Calculated properties

[r2SCAN+rVV10] Ba6IrPd (C2/m): single-crystal elastic constant C44 = 6.0 GPa, single-crystal elastic constant C55 = 12.4 GPa, single-crystal elastic constant C66 = 6.7 GPa, single-crystal elastic constant C15 = -2.7 GPa, single-crystal elastic constant C25 = 0.3 GPa, single-crystal elastic constant C35 = -0.8 GPa
[r2SCAN+rVV10] C5H6O4S3 (C2/c): single-crystal elastic constant C44 = 12.6 GPa, single-crystal elastic constant C55 = 8.2 GPa, single-crystal elastic constant C66 = 6.3 GPa, single-crystal elastic constant C15 = 2.9 GPa, single-crystal elastic constant C25 = -2.3 GPa, single-crystal elastic constant C35 = 1.4 GPa
[DFT-r2SCAN] O5SZn2 (C2/m): single-crystal elastic constant C44 = 27.5 GPa, single-crystal elastic constant C55 = 29.9 GPa, single-crystal elastic constant C66 = 30.5 GPa, single-crystal elastic constant C15 = 12.7 GPa, single-crystal elastic constant C25 = 39.9 GPa, single-crystal elastic constant C35 = 33.9 GPa
[DFT-r2SCAN] CoFe4Ga2 (R-3m): single-crystal elastic constant C11 = 273 GPa, single-crystal elastic constant C12 = 107 GPa, single-crystal elastic constant C13 = 62.0 GPa, single-crystal elastic constant C33 = 318 GPa, single-crystal elastic constant C44 = 50.2 GPa, single-crystal elastic constant C14 = 34.8 GPa
[r2SCAN+rVV10] Bi2Cs2SY2 (I4/mmm): single-crystal elastic constant C11 = 88.0 GPa, single-crystal elastic constant C12 = 18.8 GPa, single-crystal elastic constant C13 = 6.2 GPa, single-crystal elastic constant C33 = 37.3 GPa, single-crystal elastic constant C44 = 4.0 GPa, single-crystal elastic constant C66 = 29.5 GPa
[DFT-r2SCAN] SrRh2O4 (Pnma): single-crystal elastic constant C44 = 100 GPa, single-crystal elastic constant C55 = 68.2 GPa, single-crystal elastic constant C66 = 81.4 GPa
[r2SCAN+rVV10] AuLa2Te (Cmcm): single-crystal elastic constant C44 = 21.6 GPa, single-crystal elastic constant C55 = 51.0 GPa, single-crystal elastic constant C66 = 9.3 GPa
[DFT-r2SCAN] O7SbY3 (P-1): single-crystal elastic constant C24 = 5.3 GPa, single-crystal elastic constant C25 = -0.4 GPa, single-crystal elastic constant C26 = 16.4 GPa, single-crystal elastic constant C34 = 14.1 GPa, single-crystal elastic constant C35 = -11.7 GPa, single-crystal elastic constant C36 = 9.4 GPa